At the a learned potential, harmonic, on a structure that the potential relaxed and DFT didn't level, Ta4NiSi (space group I422) shows an ω_upper/ω_lower of the lowest phonon gap (MLIP, 1 if none) of 1.26, an E_ZP (ML potential) of 35.0 meV atom⁻¹ and a MLIP vibrational entropy S_vib at 298 K of 190.8 J/(mol K).
According to a learned potential, harmonic, on a structure that the potential relaxed and DFT didn't, Gd2GaSbO7 (space group Imma) has an ω_upper/ω_lower of the lowest phonon gap (MLIP, 1 if none) of 1, an E_ZP (ML potential) of 66.4 meV atom⁻¹ and a MLIP vibrational entropy S_vib at 298 K of 216 J/(mol K).
At the PET-OMat, harmonic, on a structure that the potential relaxed and DFT didn't level, LaCr3 (space group I4/mmm) shows an ω_upper/ω_lower of the lowest phonon gap (MLIP, 1 if none) of 1, an E_ZP (ML potential) of 36.7 meV atom⁻¹ and a MLIP vibrational entropy S_vib at 298 K of 130.8 J/(mol K).
At the PET-OMat, harmonic, on a structure that the potential relaxed and DFT didn't level, Sr2SnC3 (space group C2/m) shows an ω_upper/ω_lower of the lowest phonon gap (MLIP, 1 if none) of 1, an E_ZP (ML potential) of 85.8 meV atom⁻¹ and a MLIP vibrational entropy S_vib at 298 K of 165.6 J/(mol K).
At the a learned potential, harmonic, on a structure that the potential relaxed and DFT didn't level, AlSb (aluminum antimonide) (space group F-43m) shows an ω_upper/ω_lower of the lowest phonon gap (MLIP, 1 if none) of 1.88, an E_ZP (ML potential) of 37.8 meV atom⁻¹ and a MLIP vibrational entropy S_vib at 298 K of 63.8 J/(mol K). Experiment gives it a standard entropy of 15.53 cal/(mol K) (298 K).
According to PET-MAD, harmonic, on a structure that the potential relaxed and DFT didn't, BaPdAl2O5 (space group Cmcm) has an ω_upper/ω_lower of the lowest phonon gap (MLIP, 1 if none) of 1.15, an E_ZP (ML potential) of 72.8 meV atom⁻¹ and a MLIP vibrational entropy S_vib at 298 K of 169.2 J/(mol K).
At the a learned potential, harmonic, on a structure that the potential relaxed and DFT didn't level, Sr3Y2Si3 (space group Pc) shows an ω_upper/ω_lower of the lowest phonon gap (MLIP, 1 if none) of 1.07, an E_ZP (ML potential) of 28.3 meV atom⁻¹ and a MLIP vibrational entropy S_vib at 298 K of 289.6 J/(mol K).
According to a learned potential, harmonic, on a structure that the potential relaxed and DFT didn't, LaFeF6 (space group R-3) has an ω_upper/ω_lower of the lowest phonon gap (MLIP, 1 if none) of 1.02, an E_ZP (ML potential) of 52.0 meV atom⁻¹ and a MLIP vibrational entropy S_vib at 298 K of 190.4 J/(mol K).
According to a learned potential, harmonic, on a structure that the potential relaxed and DFT didn't, Sc5Ge3 (space group P63/mcm) (element: Sc) has an ω_upper/ω_lower of the lowest phonon gap (MLIP, 1 if none) of 1, an E_ZP (ML potential) of 34.8 meV atom⁻¹, a MLIP vibrational entropy S_vib at 298 K of 240.0 J/(mol K), a MLIP-predicted mean scandium phonon frequency of 202 cm⁻¹ and a 1D u_rms (Sc, 298 K, ML potential) of 0.078 Å.
At the PET-OMat, harmonic, on a structure that the potential relaxed and DFT didn't level, Cr2Mo2Te5 (space group P-1) shows an ω_upper/ω_lower of the lowest phonon gap (MLIP, 1 if none) of 1.03, an E_ZP (ML potential) of 25.2 meV atom⁻¹ and a MLIP vibrational entropy S_vib at 298 K of 350.1 J/(mol K).